GGA-PBEsol run on Co-Cu compound Co8Cu in #139 finished: cell volume V = 188.9 Å³, number of atoms in the cell = 18
PET-OMAD-S (machine-learned potential) run on AgCu in P4/nmm finished: unit cell volume = 56.06 Å³, number of formula units Z = 2
r2SCAN+U run on V2F7 in P21 finished: cell volume (36 atoms) = 509.8 Å³, volume per atom = 14.16 Å³
revTPSS run on Ba-Ga-Al compound Ba2GaAl7 in #115 finished: conventional cell volume = 228.3 Å³, number of formula units Z = 1
r²SCAN run on BaCuP2 in P2/m finished: volume of the conventional unit cell (8 atoms) = 188.0 Å³
r²SCAN run on K2Ti(BO3)2 in R-3m finished: cell volume V (hexagonal axes, 33 atoms) = 389.7 Å³, volume per atom = 11.81 Å³
GGA-PBE run on Ba-Mg-Pt compound BaMg2Pt2 in #139 finished: unit-cell volume (Z = 2) = 232.3 Å³, volume per atom = 23.23 Å³
MACE-MPA-0 (machine-learned potential) run on InAlSbAs in #25 finished: cell volume = 117.7 Å³, number of formula units Z = 1
HISS run on Ti3Zn2Ga in P4/mmm finished: volume of the unit cell (Z = 1) = 91.82 Å³
GGA-PBEsol run on Cr-Pt-Ag compound CrPt2Ag in #123 finished: unit cell volume (4 atoms) = 58.33 Å³
PET-MAD-S 1.6 (machine-learned potential) run on Ti-Ni-Ga compound TiNi6Ga in #123 finished: conventional cell volume (8 atoms) = 89.65 Å³
r²SCAN run on LaAuO3 in C2/m finished: cell volume = 306.0 Å³, number of formula units Z = 4
PET-OMat-S (machine-learned potential) run on LaNiNb2O7Br in #123 finished: volume of the unit cell = 185.3 Å³, number of atoms in the cell = 12
r2SCAN+rVV10 run on Y6BiAs3Se2 in #12 finished: unit cell volume = 607.2 Å³, number of formula units Z = 2, volume per atom = 25.30 Å³
r2SCAN+D4 run on lithium silver gallium bromide Li4Ag19GaBr24 in #156 finished: unit cell volume = 1348 Å³, number of formula units Z = 1
MACE-MPA-0 (machine-learned potential) run on In3AlP2Sb2 in #115 finished: unit cell volume = 231.7 Å³, number of formula units Z = 1